Al1 Ga2 N2 Sb1 (No. 8) | HSE12s | unit cell volume (Z = 2): 181.4 Å³
N2 Ti1 Zr1 (No. 187) | DFT (PBEsol) | unit cell volume: 43.29 Å³ | number of atoms in the cell: 4
Ag1 Cl5 Cu1 Na2 (No. 36) | r2SCAN+U | unit cell volume: 835.9 Å³ | number of atoms in the cell: 36
F5 N2 P1 (No. 1) | r2SCAN+D3(BJ) | unit cell volume (8 atoms): 126.9 Å³ | volume per atom: 15.86 Å³
N3 W4 (No. 139) | DFT-LDA | unit cell volume (Z = 2): 150.5 Å³ | volume per atom: 10.75 Å³
Hf1 O9 Pb3 Ti2 (No. 65) | MACE-MPA-0 (machine-learned potential) | unit cell volume: 397.3 Å³ | number of formula units Z: 2
BaCa2N2 (P-3m1) | r2SCAN meta-GGA | unit cell volume: 100.0 Å³ | number of atoms in the cell: 5
Ca1 Gd2 O4 (No. 63) | r2SCAN meta-GGA | unit cell volume (Z = 4): 411.0 Å³ | volume per atom: 14.68 Å³
B6 La4 O15 (No. 220) | HSE06 hybrid DFT | unit cell volume: 1231 Å³ | number of atoms in the cell: 100
Ag2 Al1 In1 Te4 (No. 82) | r2SCAN meta-GGA | unit cell volume: 517.8 Å³ | number of atoms in the cell: 16 | volume per atom: 32.36 Å³
S2 Se1 Zr2 (No. 71) | r2SCAN meta-GGA | unit cell volume (10 atoms): 215.5 Å³ | volume per atom: 21.55 Å³
SrLaCoFeO6 (F-43m) | r2SCAN+U | unit cell volume (Z = 4): 454.0 Å³